r²SCAN gives monoclinic CrBr2 (chromium bromide) in C2/m a volume of the unit cell of 170.3 Å³, a number of atoms in the cell of 6 and a volume per atom of 28.38 Å³.

r2SCAN+rVV10 predicts that KIBr2Cl2 in I-42m has a volume of the unit cell (24 atoms) of 797.3 Å³.

vdW-DF2 gives monoclinic LiSrBO3 in P2_1/c a volume of the unit cell (24 atoms) of 298.6 Å³.

r2SCAN+rVV10 gives monoclinic Ca2(O2)F2 in C2/m a volume of the unit cell of 152.5 Å³ and a number of formula units Z of 2.

optPBE-vdW predicts that hexagonal RbBeP (rubidium beryllium phosphide) in P6_3/mmc has a volume of the unit cell of 136.1 Å³ and a number of atoms in the cell of 6.

MS-B86bl predicts that trigonal Ru2AgCu5 intermetallic in P3m1 has a volume of the unit cell (Z = 1) of 102.9 Å³.

r2SCAN+U gives rhombohedral ZnNiPt3O8 (zinc nickel platinum oxide) in R-3m a volume of the unit cell (hexagonal axes, 39 atoms) of 475.4 Å³.

PET-OMAD-S+D3(BJ) (machine-learned potential) predicts that trigonal CaZrSeO6 in P312 has a volume of the unit cell of 112.4 Å³ and a number of atoms in the cell of 9.

r2SCAN+rVV10 predicts that hexagonal SrIn2Bi2 intermetallic in P6_3/mmc has a volume of the unit cell (Z = 2) of 355.4 Å³ and a volume per atom of 35.54 Å³.

PBE gives LaSn in P4/mmm a volume of the unit cell of 61.34 Å³ and a number of atoms in the cell of 2.

EAM (force field) gives ZrAuCu4 in F-43m a volume of the unit cell of 331.2 Å³ and a number of formula units Z of 4.

PET-MAD-S 1.6 (machine-learned potential) gives trigonal CGeSi6 in P3m1 a volume of the unit cell (Z = 1) of 142.8 Å³.

GAM predicts that Ba2RuZnN in P4/mmm has a volume of the unit cell of 134.3 Å³ and a number of atoms in the cell of 5.

HSE06 predicts that rhombohedral Ga5N3Sb2 in R3m has a volume of the unit cell (hexagonal axes, 30 atoms) of 510.8 Å³.

AM05 predicts that orthorhombic SrPd intermetallic in Cmcm has a volume of the unit cell of 212.5 Å³ and a number of atoms in the cell of 8.

PBEsol predicts that Mn2CoPt2Cu3 in Amm2 has a volume of the unit cell of 201.5 Å³, a number of atoms in the cell of 16 and a volume per atom of 12.59 Å³.

r2SCAN+U predicts that BaVO2 in P4/mmm has a volume of the unit cell of 62.96 Å³, a number of atoms in the cell of 4 and a volume per atom of 15.74 Å³.

BEEF-vdW gives orthorhombic AgAlSeTe in I2_12_12_1 a volume of the unit cell of 463.7 Å³ and a number of atoms in the cell of 16.

r²SCAN gives tetragonal ordered In0.5Ga0.5As in I-42d a volume of the unit cell (16 atoms) of 407.3 Å³ and a volume per atom of 25.46 Å³.

r2SCAN+rVV10 predicts that BaPdF4 in P4/mbm has a volume of the unit cell (12 atoms) of 204.4 Å³.

HSEsol gives tetragonal TlAlSe2 (thallium aluminum selenide) in I-42d a volume of the unit cell (Z = 4) of 436.2 Å³.

r²SCAN predicts that wurtz-stannite Ag2MnSnS4 has a volume of the unit cell of 377.6 Å³, a number of formula units Z of 2 and a volume per atom of 23.60 Å³.

PBEsol gives Y3Rh2PdIn3 in P-62m a volume of the unit cell (Z = 1) of 186.4 Å³.

r2SCAN+rVV10 predicts that monoclinic SrSnGeSe4 in P2_1 has a volume of the unit cell of 402.1 Å³ and a number of formula units Z of 2.